Calculated properties

VMo₈ (I4/mmm) | PBEsol | average DOS within approximately ±0.2 eV of the Fermi level 0.554 states/eV per atom | modulus of rigidity (Hill average) 124.1 GPa | VRH Young's modulus 323.2 GPa | elastic constant C11 491.1 GPa | elastic constant C12 168.5 GPa | elastic constant C13 160.9 GPa
ordered Ba₀.₅Sr₀.₅Bi₂ (Pm) | r2SCAN+rVV10 | ρ × λ (worst axis) 228 ×10⁻¹⁶ Ω m²
Ca₃BN₃ (P4/mmm) | r2SCAN | modulus of rigidity 30.5 GPa | Young's modulus 82.1 GPa | Poisson ratio 0.34 | crystal density 2.82 g/cm³ | bulk modulus B 87.6 GPa | elastic anisotropy index Aᵁ 5.5
rhombohedral MoS₂ (0001)/1:2 ordered perovskite Ba₃MgNb₂O₉ (0001) junction | r2SCAN+rVV10 | work of separation 0.44 J/m^2 | minimum atom–atom distance between film and substrate 2.90 Å | dipole-induced potential shift at the interface 1.01 eV
Zr6AuIn (Pm-3), 197Au Mössbauer spectrum | r2SCAN | Mössbauer quadrupole splitting of gold 0.00 mm/s
RuGa₃ (P4₂/mnm), conduction electrons | HSE06+SOC | max. power factor/τ (T = 300 K) 8.2 ×10¹⁰ W/(m K² s) | max. power factor/τ (T = 600 K) 22 ×10¹⁰ W/(m K² s) | max. power factor/τ (T = 900 K) 33 ×10¹⁰ W/(m K² s)
HfGe₁.₅Si₀.₅ (Cmcm), random substitutional alloy | r2SCAN | atomic volume 17.4 Å^3/atom
LaPd₂Al₂ (P4/nmm) | r2SCAN | phonon cutoff energy 37 meV
Ag2Pt3O8 (C2/m) | r2SCAN | net magnetic moment μ 0.15 μB per atom
LaMnF6 (Cmcm) | r2SCAN+U | largest atomic magnetic moment 3.28 μ_B | saturation magnetic polarisation Js 0.00 T | magnetic energy difference ΔE = E_other − EFM (lowest-energy other order) -32 meV per magnetic atom
Sc₂Ni₂Bi (P4/mbm) | r2SCAN | absorption cross section per particle volume (C_abs/V) for a small sphere immersed in water, 400 to 700 nm 14 μm²/μm³ | absorption cross section per particle volume (C_abs/V) for a small sphere immersed in water, 700 to 1350 nm 3.8 μm²/μm³
CsLiSeO₄ (P31c) | r2SCAN shifted to the HSE06 gap | refractive index in the long-wavelength limit 1.60 | high-frequency relative permittivity 2.55 | refractive index at 589 nm 1.61 | optical anisotropy Δn in the long-wavelength limit 0.004 | 589 nm birefringence 0.004 | Vd 60